Simulation summary

formula & space group & method & remark & result \\
\hline
LiPt2Cu & P63/mmc & r2SCAN meta-GGA & - & net moment per formula unit 0.00 μB \\
TlBiTe2 & R-3m & r2SCAN+rVV10 & - & magnetic moment 0.00 μB/formula unit \\
TlRhSn2S6 & P-31m & r2SCAN+rVV10 & - & net moment 0.00 μB/formula unit \\
SrAgTiNbO6 & I-4 & r2SCAN meta-GGA & - & magnetic moment 0.00 μB/formula unit \\
GdNiGa4Ge2 & R-3m & r2SCAN meta-GGA & another spin order may be lower & total magnetic moment per formula unit 6.99 μB \\
Fe2RhCo & Fm-3m & DFT (PBE) & - & total spin moment 8.57 μB per formula unit \\
Ce(SH)2Cl & P21/m & r2SCAN meta-GGA & - & magnetic moment 0.00 μB per formula unit \\
IrCo4Ag & P3m1 & TPSS & another spin order may be lower & total spin moment per formula unit 7.05 μB \\
Li4Ni3Ti5O16 & P1 & r2SCAN+U+rVV10 & the magnetic order is undecided & net magnetic moment 2.00 μB/formula unit \\
Sr2LaMg & P4mm & r2SCAN meta-GGA & - & total magnetic moment per formula unit 1.29 μB \\
BaNi2Ge & Pmmn & r2SCAN meta-GGA & - & total magnetic moment per formula unit 0.00 μB \\
Lu2BeB2O7 & P-421m & HSE06 hybrid DFT & - & total magnetic moment 0.00 μB per formula unit \\